Simulation summary

[r2SCAN with HSE06 band edges] AlLa2O6Sc (P21/c, no. 14), aluminum-site silicon, in the growth that favours it most (remark: further charges may be stable): formation energy with Fermi level at valence band top (charge +1) = -3.24 eV, formation energy with Fermi level at valence band top (charge 0) = 1.79 eV
[r2SCAN with HSE06 band edges] tantala (Cm, no. 8), oxygen-site carbon, site 4b at 0.43 0.27 0.38, in the growth that favours it most: formation energy with Fermi level at valence band top (charge +4) = -7.07 eV, formation energy with Fermi level at valence band top (charge +3) = -3.93 eV, formation energy with Fermi level at valence band top (charge +2) = -1.02 eV, formation energy with Fermi level at valence band top (charge +1) = 2.62 eV, formation energy with Fermi level at valence band top (charge -1) = 7.94 eV, formation energy with Fermi level at valence band top (charge -2) = 10.96 eV